| Compound | Symmetry | Theory | Weiss temperature neglecting the 4f magnetic moments [K] |
|---|---|---|---|
| Fe4DyBaO7 | P21, #4 | r²SCAN | -361 |
| Pr3Mn2Sb3O14 | R-3m | r²SCAN+U | -7.5 |